DFT results

According to r2SCAN+U, CoCu₂TeO₆ [I2₁2₁2₁, #24] has a bulk modulus of 166 GPa.
According to PET-MAD-S 1.6 (machine-learned potential), Lu2NSeF [C2/m] has an elastic Debye temperature of 285.3 K.
At the r2SCAN+rVV10 level, Ta₃I₇ (110) deposited on NbBO₄ (100) shows a work of separation of 0.18 J/m², a shortest distance across of 2.81 Å and an interface dipole of -0.44 eV.
At the r2SCAN level, W₇S₃₀ [P1, #1] shows an electronic permittivity by r2SCAN of 6.81.
At the r2SCAN level, MgPb₃Se₄ [R3̄m, #166] (+0.75% uniaxial strain along [1-100]) shows a mean transverse strain of -0.233 %.
According to r2SCAN+rVV10, ZrInNiTe₃ [P2₁/m, #11] has an electrons per atom (filled shells, Ni 3d) of 8.9, a band centre from the Fermi level (filled shells, Ni 3d) of -1.60 eV, an electrons per atom (filled shells, In 5s) of 1.8, a band centre from the Fermi level (filled shells, In 5s) of -3.94 eV, an electrons per atom (filled shells, In 5p) of 1.2 and an electrons per atom (filled shells, Zr 4d) of 3.0.
At the r2SCAN level, RbK₃Cl₈F₄ [I4/mmm, #139] shows a volume of 25 Å³ per atom.
At the r2SCAN level, ReRb₃Br₂F₆ [C2/m, #12] shows a mean electron effective mass of 11.00 electron masses.